According to r²SCAN, Ca$_8$RhZn$_2$ [#12] has a C$_{11}$ of 36.9 GPa, a C$_{12}$ of 18.6 GPa, a C$_{13}$ of 20.6 GPa, a C$_{22}$ of 42.2 GPa, a C$_{23}$ of 18.7 GPa and a C$_{33}$ of 44.3 GPa.

At the r²SCAN level, La$_4$Pd$_3$Ag [#25] shows a C$_{11}$ of 81.5 GPa, a C$_{12}$ of 50.6 GPa, a C$_{13}$ of 54.1 GPa, a C$_{22}$ of 83.4 GPa, a C$_{23}$ of 63.7 GPa and a C$_{33}$ of 82.2 GPa.

According to r²SCAN, MoPd$_2$ [#71] has a C$_{44}$ of 144 GPa, a C$_{55}$ of 66.0 GPa and a C$_{66}$ of 137 GPa.

According to r2SCAN+rVV10 and r2SCAN, Ge$_4$SiS$_6$ [#9] has a C$_{11}$ of 25.0 GPa, a C$_{12}$ of 8.3 GPa, a C$_{13}$ of 10.9 GPa, a C$_{22}$ of 48.1 GPa, a C$_{23}$ of 17.0 GPa and a C$_{33}$ of 37.8 GPa.